According to r²SCAN, rhombohedral Ba1 H6 Pt1 [R-3m] (temperature: 600, doping: 21) has a conductivity mass with 10²¹ electrons per cm³ at 600 K of 0.55 mₑ, a complexity factor with 10²¹ electrons per cm³ at 600 K of 6.4, a peak power factor with electrons at 600 K for 10 fs along the best axis of 96.7 μW/(cm K²), a conductivity mass with 10²¹ holes per cm³ at 600 K of 0.94 mₑ, a complexity factor with 10²¹ holes per cm³ at 600 K of 2.8 and a peak power factor with holes at 600 K for 10 fs along the best axis of 40.8 μW/(cm K²).

According to r²SCAN, cubic Cl6 Se1 Tl2 [Fm-3m] (temperature: 600, doping: 21) has a conductivity mass with 10²¹ electrons per cm³ at 600 K of 0.80 mₑ, a complexity factor with 10²¹ electrons per cm³ at 600 K of 2.2, a peak power factor with electrons at 600 K for 10 fs along the best axis of 30.8 μW/(cm K²), a conductivity mass with 10²¹ holes per cm³ at 600 K of 4.02 mₑ, a complexity factor with 10²¹ holes per cm³ at 600 K of 1.3 and a peak power factor with holes at 600 K for 10 fs along the best axis of 28.0 μW/(cm K²).